Crystal & Symmetry & Case & Method & Remark & Result \\
\hline
BiTeSe3 & P21/m & electrons & HSE06+SOC & - & (PF/τ)_max (300 K) 0.14 ×10¹⁰ W/(m K² s); (PF/τ)_max (600 K) 0.17 ×10¹⁰ W/(m K² s); (PF/τ)_max (900 K) 0.12 ×10¹⁰ W/(m K² s) \\
La$_{5}$GaSe$_{8}$ & I$\bar{4}$, #82 & n-type conduction & HSE06+SOC & - & (PF/τ)_max (300 K) 5.8 ×10¹⁰ W/(m K² s); (PF/τ)_max (600 K) 20 ×10¹⁰ W/(m K² s); (PF/τ)_max (900 K) 35 ×10¹⁰ W/(m K² s) \\
LuBiO$_{3}$ & Pnma, #62 & hole transport & r2SCAN+SOC & - & (PF/τ)_max (300 K) 6.4 ×10¹⁰ W/(m K² s); (PF/τ)_max (600 K) 18 ×10¹⁰ W/(m K² s); (PF/τ)_max (900 K) 25 ×10¹⁰ W/(m K² s) \\
SrCaMgSbP & Cmc21 & holes & r2SCAN+SOC & The undoped crystal's own electrons and holes change the coefficient by 10 μV/K or more up to 10¹⁸ per cm³ at 900 K, and the second set's often at heavier doping and lower temperature too. Those values hang on the gap, and on giving electrons and holes the same relaxation time. r2SCAN usually makes a gap too narrow. HSE06 gives these bands a gap of 1.39 eV & (PF/τ)_max (300 K) 6.9 ×10¹⁰ W/(m K² s); (PF/τ)_max (600 K) 17 ×10¹⁰ W/(m K² s); (PF/τ)_max (900 K) 28 ×10¹⁰ W/(m K² s) \\
InGa7N8 & Cm & electrons & HSE06+SOC & - & (PF/τ)_max (300 K) 1.8 ×10¹⁰ W/(m K² s); (PF/τ)_max (600 K) 4.9 ×10¹⁰ W/(m K² s); (PF/τ)_max (900 K) 8.7 ×10¹⁰ W/(m K² s) \\
KYTe2 & R-3m & holes & HSE06+SOC & - & (PF/τ)_max (300 K) 3.6 ×10¹⁰ W/(m K² s); (PF/τ)_max (600 K) 9.6 ×10¹⁰ W/(m K² s); (PF/τ)_max (900 K) 16 ×10¹⁰ W/(m K² s) \\
BaSr2Si3O9 & P-1 & holes & r2SCAN+SOC & - & (PF/τ)_max (300 K) 10 ×10¹⁰ W/(m K² s); (PF/τ)_max (600 K) 9.0 ×10¹⁰ W/(m K² s); (PF/τ)_max (900 K) 7.1 ×10¹⁰ W/(m K² s) \\
barium tritelluride (BaTe$_{3}$) & P$\bar{4}$2$_{1}$m, #113 & n-type conduction & HSE06+SOC & - & maximum power factor divided by relaxation time at 300 K with a Seebeck coefficient magnitude of at least 100 μV/K 4.9 ×10¹⁰ W/(m K² s) \\